SnGe4STe4 [R3m]
functional: rVV10
cell volume V (hexagonal axes): 862.5 Å³
number of formula units Z: 3

Cu3Sc2AlO6 [R-3c]
functional: r2SCAN meta-GGA
conventional cell volume (hexagonal axes): 843.8 Å³
number of formula units Z: 6

Hf2Ti3N5 [I4/mmm]
functional: r2SCAN meta-GGA
unit-cell volume: 209.0 Å³
number of formula units Z: 2
volume per atom: 10.45 Å³

wurtzite BP
functional: DFT (PBEsol)
unit cell volume (4 atoms): 46.20 Å³

CoNi2Sn4 [C2/m]
functional: r2SCAN meta-GGA
cell volume V (14 atoms): 247.0 Å³

TaTc [Pm-3m]
functional: r2SCAN+rVV10
unit cell volume: 31.64 Å³
number of atoms in the cell: 2

Au3Ag7 [C2/m]
functional: EAM (force field)
unit cell volume (Z = 2): 336.1 Å³

CoAl [Imma]
functional: DFT (PBE)
unit cell volume: 194.4 Å³
number of atoms in the cell: 16
volume per atom: 12.15 Å³

CaOF [C2/m]
functional: PET-MAD-S 1.6 (machine-learned potential)
unit-cell volume (Z = 4): 157.5 Å³

Y3Ni3Ga8 [Immm]
functional: DFT (PBEsol)
unit cell volume (28 atoms): 464.0 Å³
volume per atom: 16.57 Å³

TaW4Ge4 [I4/m]
functional: r2SCAN meta-GGA
unit cell volume: 301.5 Å³
number of formula units Z: 2

Y3Ru2Al [P4/mmm]
functional: DFT-LDA
cell volume (Z = 1): 118.5 Å³
volume per atom: 19.75 Å³

ordered In0.8Al0.2P [Imm2]
functional: GFN1-xTB (tight binding)
cell volume V: 506.3 Å³
number of atoms in the cell: 20

ordered Sn0.5Ge0.5Te [P4/mmm]
functional: SCAN
volume of the conventional unit cell (4 atoms): 115.6 Å³
volume per atom: 28.90 Å³

BaGa2Se4 [Cccm]
functional: DFT (PBE)
unit-cell volume (28 atoms): 843.6 Å³
volume per atom: 30.13 Å³

Ta2MoCo [Fm-3m]
functional: DFT (PBE)
volume of the unit cell: 251.3 Å³
number of atoms in the cell: 16

RaNiOsO6 [P312]
functional: r2SCAN+U
cell volume: 137.6 Å³
number of atoms in the cell: 9

Ta2TiNb3 [R-3m]
functional: r2SCAN meta-GGA
volume of the conventional unit cell (hexagonal axes, Z = 3): 325.9 Å³

ordered Hg0.6Zn0.2Cd0.2Se0.2Te0.8 [Cm]
functional: AM05
cell volume V (20 atoms): 653.6 Å³

In2BiS [P4/mmm]
functional: HSE06 hybrid DFT
unit cell volume (4 atoms): 106.4 Å³

CrW5B8 [C2]
functional: r2SCAN meta-GGA
remark: doubtful
unit-cell volume (28 atoms): 264.9 Å³
volume per atom: 9.460 Å³

VNb2 [P-3m1]
functional: DFT (PBEsol)
cell volume V (3 atoms): 48.19 Å³

Cd3SeTe2 [I-4m2]
functional: MACE-MPA-0+D3(BJ) (machine-learned potential)
unit cell volume (Z = 2): 394.9 Å³
volume per atom: 32.91 Å³

HfMo3 [P4/mmm]
functional: r2SCAN meta-GGA
volume of the unit cell: 66.61 Å³
number of formula units Z: 1

NbIrSi [F-43m]
functional: HSE06 hybrid DFT
unit-cell volume: 204.8 Å³
number of atoms in the cell: 12

CsAg [Pm-3m]
functional: r2SCAN meta-GGA
conventional cell volume (Z = 1): 87.24 Å³

TiCoSi4 [Amm2]
functional: DFT (PBEsol)
unit cell volume: 152.8 Å³
number of formula units Z: 2

CaLu2Te4 [P2/c]
functional: r2SCAN+rVV10
volume of the unit cell (14 atoms): 453.0 Å³

HgTa2O6 [Imm2]
functional: DFT (PBEsol)
unit cell volume: 234.3 Å³
number of formula units Z: 2

Ag3P11 [Cm]
functional: DFT (PBEsol)
unit cell volume (28 atoms): 554.4 Å³

Ba2AuAs [Cmcm]
functional: r2SCAN+rVV10
unit cell volume (16 atoms): 583.0 Å³

SiO2 [I4_1/amd]
functional: DFT (PBEsol)
unit cell volume (12 atoms): 103.8 Å³